CaSiAs2 (space group C2/c) by r2SCAN meta-GGA → energy above hull 68 meV/atom, cohesive energy 3.82 eV/atom, density 3.81 g/cm³
alpha-TiNBr (space group Pmmn), interstitial H, in the growth that favours it most by r2SCAN+rVV10 with HSE06 band edges → formation energy with Fermi level at valence band top (charge +1) -0.60 eV, formation energy with Fermi level at valence band top (charge 0) 0.99 eV
InZn₁₀Ca (space group Pmmm, no. 47) by r2SCAN meta-GGA → elastic constant (C11) 162 GPa, elastic constant (C12) 36.6 GPa, elastic constant (C13) 31.6 GPa, elastic constant (C22) 108 GPa, elastic constant (C23) 54.9 GPa, elastic constant (C33) 110 GPa
BiZnCs₂H (space group P2₁/m, no. 11) by r2SCAN+rVV10 → electrons per atom (filled shells, Bi 6p) 4.6, band centre from the valence band top (filled shells, Bi 6p) -0.86 eV, electrons per atom (filled shells, H 1s) 1.6, band centre from the valence band top (filled shells, H 1s) -3.67 eV